Computed values

Compound, Space group, System, Functional, Remark, Result
rhombohedral YFe2Co, "R-3m, #166", -, DFT (r2SCAN), -, field gradient Vzz (Fe) -5.46 ×10²¹ V/m²; field gradient's asymmetry (Fe) 0.30
tetragonal Pu5Si3, "I4/mcm, #140", -, DFT (r2SCAN), -, absorption of a small sphere in water (400 to 700 nm) 13 μm²/μm³; absorption of a small sphere in water (700 to 1350 nm) 4.3 μm²/μm³
AgGaTe2, I-42d, -, "derived from AMSET without the carriers' screening of phonons (r2SCAN's bands fitted to HSE06's, with spin-orbit coupling), and from the phonons' Boltzmann equation (r2SCAN)", -, peak figure of merit with holes at 600 K for the lattice scaled from 300 K 0.781
rhombohedral La2CoSi, "R3m, #160", -, DFT (r2SCAN), -, volume 28.1 Å³/atom
Al2TiO5 (010) on ferroelectric orthorhombic HfO2 (110), -, -, r2SCAN+rVV10 with HSE06 band edges, -, valence offset (film less substrate) 0.17 eV; conduction offset (film less substrate) -1.15 eV
WTeSe/HfS2 van der Waals heterostructure, -, -, r2SCAN+rVV10 with HSE06 band edges, -, electron barrier from the lower sheet into the upper 0.907 eV
monoclinic Li4ZnH6, "Cc, #9", -, DFT (r2SCAN), -, volume 10.1 Å³/atom
tetragonal LaYV2O8, "I-4m2, #119", "(110) surface, top layer 2 O, then LaV, from the bulk band edges", hybrid DFT (HSE06), -, surface electron affinity 3.69 eV
Heusler CeAg2In, -, -, DFT (r2SCAN), -, wavelength (dip in reflectance) 460 nm; reflectance (dip in reflectance) 40 %
tetragonal Rh3P2, "P-4m2, #115", -, r2SCAN+rVV10, -, net magnetic moment 0.00 μB/atom
Mg2Ag3In, Cmmm, "Ga substituting for In, 25% Ga", HSEsol, -, density of states within about 0.4 eV of the Fermi level 0.215 states/eV per atom
Ag5AsSe4, P1, electrons, HSE06 with spin–orbit coupling, -, Seebeck coefficient at 900 K (doping 1e+18 per cm³) -645 μV/K; Seebeck coefficient at 900 K (doping 1e+19 per cm³) -448 μV/K; Seebeck coefficient at 900 K (doping 1e+20 per cm³) -262 μV/K; Seebeck coefficient at 900 K (doping 1e+21 per cm³) -114 μV/K
orthorhombic LaSi3N5, "P212121, #19", holes, HSE06 with spin–orbit coupling, -, Seebeck coefficient at 300 K (doping 1e+18 per cm³) 615 μV/K; Seebeck coefficient at 300 K (doping 1e+19 per cm³) 419 μV/K; Seebeck coefficient at 300 K (doping 1e+20 per cm³) 237 μV/K; Seebeck coefficient at 300 K (doping 1e+21 per cm³) 108 μV/K
VO2F, Cc, -, DFT (r2SCAN), -, formation energy -2.59 eV/atom
Ta2O5, Cm, -, DFT (r2SCAN), signs depend on the cell's orientation, Pockels coefficient (r23) 0.69 pm/V; Pockels coefficient (r42) 0.64 pm/V; Pockels coefficient (r53) 0.13 pm/V; Pockels coefficient (r31) -0.06 pm/V
monoclinic Ca4InGe4, "C2/c, #15", -, DFT (r2SCAN), "metallic, and in good metals electrons carry most of the heat", bulk over shear modulus 1.36; longitudinal sound speed 4.86 km/s; transverse sound speed 2.96 km/s; mean sound speed 3.27 km/s; Debye temperature 335 K; minimum lattice thermal conductivity 0.71 W/(m K)